Calculations on rhombohedral Na3Li3V2F12 [R-3c] with r2SCAN+U yield a net magnetic moment of 0.20 μB/atom.

With r2SCAN, we obtain for In2Ir2O7 [Fd-3m] a net magnetic moment of 0.18 μB/atom.

Calculations on tetragonal GdBi2O4I [P4/mmm] with r2SCAN yield a net magnetic moment of 0.00 μB/atom.

Calculations on cubic YTiFe4 [F-43m] with r2SCAN yield a net magnetic moment of 1.15 μB/atom.

With r2SCAN, we obtain for monoclinic Hf3Se2S4 [C2/m] a net magnetic moment of 0.00 μB/atom.

With vdW-DF2, we obtain for trigonal TlCdCrBr6 [P312] (on the lattice of TlCdCrCl6) a net magnetic moment of 0.33 μB/atom.

With r2SCAN, we obtain for Y2NbMnSi2 [P-4m2] a net magnetic moment of 0.56 μB/atom.

Calculations on CuFeSc2O5 [Pmn21] with r2SCAN+U yield a net magnetic moment of 0.00 μB/atom.

With r2SCAN, we obtain for cubic Ac2Ge2O7 [Fd-3m] a net magnetic moment of 0.00 μB/atom.

With rev-vdW-DF2, we obtain for tetragonal Cd3ZnSn4As8 [P-4] a net magnetic moment of 0.00 μB/atom.

Calculations on rhombohedral CaTa11N12 [R32] with r2SCAN (remark: the magnetic order is undecided) yield a net magnetic moment of 0.11 μB/atom.

Calculations on SrTi2HfO6 [P-6m2] (on the lattice of SrAl2HfO6) with r2SCAN yield a net magnetic moment of 0.20 μB/atom.